Simulation summary

When a (11$\bar{2}$0)-oriented surface of rhombohedral FeCoPtNi in R3m (5.2 Å film) is calculated with HSE (remark: doubtful: the run may have ended in a false, metastable or unconverged electronic or spin state), the density of states within about 0.2 eV of the Fermi energy is 0.325 states/eV per atom, the spin polarization P close to the Fermi level is -1.02 % and the highest spin moment of any atom is 3.408 Bohr magnetons.

When Ta2CrIr in P4/mmm (-2.4% biaxial strain in the (001) plane) is calculated with HSE, the density of states within about 0.2 eV of the Fermi energy is 0.386 states/eV per atom and the average band velocity magnitude at E$_{F}$ is 4.501 10⁵ m/s.

When a (010)-oriented film of Nb$_{3}$MoRu$_{2}$ (about 13 Å thick ({110} on the underlying cubic axes), with Rh for the outermost Ru) is calculated with r²SCAN, the density of states within about 0.2 eV of the Fermi energy is 0.614 states/eV per atom.

We ran WC on hexagonal Ti$_{4}$InN$_{2}$S in P$\bar{6}$m2 and found that its density of states within about 0.2 eV of the Fermi energy is 0.538 states/eV per atom.

When a (11$\bar{2}$0)-oriented surface of rhombohedral YHfN$_{2}$ in R$\bar{3}$m (9.8 Å film) is calculated with optB88-vdW (remark: doubtful), the density of states within about 0.2 eV of the Fermi energy is 0.442 states/eV per atom.

When orthorhombic Ti$_{2}$ZnO in Cmcm is calculated with HSE, the density of states within about 0.2 eV of the Fermi energy is 0.514 states/eV per atom.

When tetragonal RuPt in P4/mmm (+3.6% shear strain between [100] and [001]) is calculated with r²SCAN, the density of states within about 0.2 eV of the Fermi energy is 1.332 states/eV per atom, the average band velocity magnitude at E$_{F}$ is 4.859 10⁵ m/s, the strain energy E$_{s}$ is 12.73 meV atom⁻¹ and the τ is 7.669 GPa.

When trigonal ordered SnSe$_{1.5}$Te$_{0.5}$ in P3m1 is calculated with HSEsol, the density of states within about 0.2 eV of the Fermi energy is 0.098 states/eV per atom.